Calculated properties

Calculations on H_i in cubic ordered InAs0.875P0.125 (F-43m) with r²SCAN+rVV10 with HSE06 band edges yield an ε(+/0) − Ev of 0.53 eV and an Ec − ε(+/0) of 0.00 eV.
With DFT-HSE06, we obtain for W on Sb's site in SbO(AsO4) (P212121) (remark: further charges may be stable) an ε(+/0) − Ev of 3.35 eV and an Ec − ε(+/0) of 0.62 eV.
With r²SCAN with HSE06 band edges, we obtain for V_Al in orthorhombic ordered In0.5Al0.5N (Pna2_1) (remark: further charges may be stable) an ε(0/-) − Ev of 1.96 eV, an Ec − ε(0/-) of 0.82 eV, an ε(-/2-) − Ev of 2.30 eV, an Ec − ε(-/2-) of 0.47 eV, an ε(2-/3-) − Ev of 2.76 eV and an Ec − ε(2-/3-) of 0.02 eV.
Calculations on S on O's site next to S on O's site in alpha-quartz SiO2 (P3221) with PBE0 yield an ε(2+/+) − Ev of 1.97 eV and an ε(+/0) − Ev of 2.64 eV.
Calculations on W_Bi in rhombohedral Bi6WO12 (R-3) with r²SCAN+rVV10 with HSE06 band edges (remark: further charges may be stable) yield an ε(3+/+) − Ev of 2.15 eV and an Ec − ε(3+/+) of 1.18 eV.
Calculations on Al on Cu's site in Cu2Al2Te3S (C2) with DFT-HSE06 yield an ε(2+/0) − Ev of 1.15 eV, an Ec − ε(2+/0) of 0.91 eV, an ε(0/2-) − Ev of 1.88 eV and an Ec − ε(0/2-) of 0.18 eV.
With DFT-HSE06, we obtain for the Si_Ga–V_In pair in CuAu-I ordered In0.5Ga0.5As (alloy with ordered site occupancy) (remark: Si_Ga–v_In(-1) can rearrange into a lower defect; Si_Ga–v_In can rearrange into a lower defect) an ε(0/-) − Ev of 0.23 eV and an Ec − ε(0/-) of 0.40 eV.
With DFT-HSE06, we obtain for Mg_Cu in tetragonal AgCu2TaSe4 (P-42m) (remark: further charges may be stable) an ε(+/0) − Ev of 1.71 eV and an Ec − ε(+/0) of 0.60 eV.
With DFT-r2SCAN, we obtain for the Ge_Y–N_O pair in cubic Y2O3 (remark: Ge_Y–N_O(+5) may not be converged) an ε(5+/4+) − Ev of -0.49 eV.
Calculations on S_N in orthorhombic Ge2ON2 (Cmc2_1) with r²SCAN with HSE06 band edges yield an ε(+/-) − Ev of 3.63 eV and an Ec − ε(+/-) of 0.81 eV.
With DFT-HSE06, we obtain for Bi vacancy in CaBi2Ta2O9 (Cmc21) (remark: further charges may be stable) an ε(3+/2+) − Ev of 0.86 eV, an Ec − ε(3+/2+) of 3.40 eV, an ε(2+/+) − Ev of 1.11 eV, an Ec − ε(2+/+) of 3.14 eV, an ε(+/3-) − Ev of 1.50 eV and an Ec − ε(+/3-) of 2.75 eV.
Calculations on Al_Mg in cubic ordered Mg0.25Cd0.75Se (P-43m) with DFT-HSE06 yield an ε(+/0) − Ev of 2.01 eV and an Ec − ε(+/0) of 0.03 eV.
With DD-RSH-CAM, we obtain for Hf_i in zircon-type HfSiO4 an ε(4+/3+) − Ev of 4.34 eV, an Ec − ε(4+/3+) of 4.58 eV, an ε(3+/2+) − Ev of 5.53 eV, an Ec − ε(3+/2+) of 3.39 eV, an ε(2+/+) − Ev of 6.25 eV and an Ec − ε(2+/+) of 2.66 eV.
Calculations on Nb on Hf's site in Hf2N2S (P-3m1) with r²SCAN with HSE06 band edges yield an ε(+/0) − Ev of 1.68 eV.
With DFT-HSE06, we obtain for V_N in triclinic CsCa(N3)3·H2O (P-1) (atomic position 2i: 0.04, 0.82, 0.45) an ε(+/0) − Ev of 3.67 eV, an Ec − ε(+/0) of 1.74 eV, an ε(0/-) − Ev of 4.71 eV and an Ec − ε(0/-) of 0.70 eV.
Calculations on Pb_Bi in orthorhombic Ca2BiO2(AsO4) (Cmc2_1) with r²SCAN with HSE06 band edges yield an ε(0/-) − Ev of 1.70 eV and an Ec − ε(0/-) of 2.83 eV.
With r²SCAN+rVV10 with HSE06 band edges, we obtain for F on Te's site in AgInTeSe (Cc) an ε(+/0) − Ev of 0.91 eV and an Ec − ε(+/0) of 0.01 eV.
With r²SCAN+rVV10 with HSE06 band edges, we obtain for In vacancy in AgInTeS (Cc) (remark: further charges may be stable) an ε(+/0) − Ev of 0.37 eV, an Ec − ε(+/0) of 0.78 eV, an ε(0/-) − Ev of 0.37 eV, an Ec − ε(0/-) of 0.78 eV, an ε(-/2-) − Ev of 0.78 eV and an Ec − ε(-/2-) of 0.37 eV.
Calculations on the F_O–Mg_Hf pair in baddeleyite-type HfO2 with DFT-r2SCAN (remark: the host may rearrange around F_O–Mg_Hf(+1)) yield an ε(+/-) − Ev of 0.24 eV.
With PBE0, we obtain for Al on Zn's site next to a vacancy of O in InGaZnO4 (P2/m) (an ordered alloy) an ε(3+/+) − Ev of 2.70 eV.
With DFT-HSE06, we obtain for V on Zn's site in kesterite Ag2ZnGeS4 (I-4) an ε(+/0) − Ev of 1.36 eV and an Ec − ε(+/0) of 0.79 eV.
With DD-RSH-CAM, we obtain for Se on As's site in ScAsS3 (Pnma) an ε(+/0) − Ev of 0.69 eV, an Ec − ε(+/0) of 1.12 eV, an ε(0/-) − Ev of 1.05 eV and an Ec − ε(0/-) of 0.76 eV.
With DFT-HSE06, we obtain for Se vacancy in MgCd2Se2S (Cmc21) an ε(2+/0) − Ev of 1.41 eV and an Ec − ε(2+/0) of 1.06 eV.
Calculations on Li_Mg in dolomite-type MgSn(BO3)2 with DFT-HSE06 (remark: further charges may be stable) yield an ε(0/-) − Ev of 0.78 eV and an Ec − ε(0/-) of 5.06 eV.
With DFT-HSE06, we obtain for a complex of substitutional Sc on the Si site and substitutional vanadium on the Si site in 4H-SiC an ε(+/0) − Ev of 0.05 eV, an Ec − ε(+/0) of 3.09 eV, an ε(0/-) − Ev of 1.63 eV, an Ec − ε(0/-) of 1.51 eV, an ε(-/2-) − Ev of 2.71 eV and an Ec − ε(-/2-) of 0.43 eV.
With DFT-HSE06, we obtain for N_Te in tetragonal ordered CdTe0.2S0.8 (I-4m2) (remark: further charges may be stable) an ε(0/-) − Ev of 0.16 eV and an Ec − ε(0/-) of 1.22 eV.
With DD-RSH-CAM, we obtain for H_i in monoclinic Cs2C2O4 (P2_1/c) an ε(+/-) − Ev of 5.15 eV and an Ec − ε(+/-) of 3.77 eV.
With DFT-HSE06, we obtain for Cl_O in orthorhombic CaNb2O4 (Pbcm) (4d position, fractional coordinates 0.49, 0.64, 0.25) (remark: further charges may be stable) an ε(+/-) − Ev of 0.99 eV and an Ec − ε(+/-) of 1.08 eV.
With DD-RSH-CAM, we obtain for Al on Zn's site in Cu2ZnSiTe3S (Cm) an ε(+/0) − Ev of 1.27 eV and an Ec − ε(+/0) of 0.02 eV.
With DD-RSH-CAM, we obtain for W_Nb in orthorhombic ScNbO4 (Pnc2) (remark: further charges may be stable) an ε(+/0) − Ev of 4.09 eV, an Ec − ε(+/0) of 1.81 eV, an ε(0/2-) − Ev of 5.25 eV and an Ec − ε(0/2-) of 0.66 eV.
With DFT-r2SCAN, we obtain for the Ge_Al–H_i pair in alpha-Al2O3 (R-3c) an ε(2+/0) − Ev of 3.70 eV, an ε(0/-) − Ev of 4.94 eV and an ε(-/2-) − Ev of 5.30 eV.
Calculations on I_Se in rhombohedral Ga7Se10 (R32) (Wyckoff 9d, x = 0.59, y = 0, z = 0) with r²SCAN+rVV10 with HSE06 band edges (remark: further charges may be stable) yield an ε(+/-) − Ev of 1.92 eV and an Ec − ε(+/-) of 0.63 eV.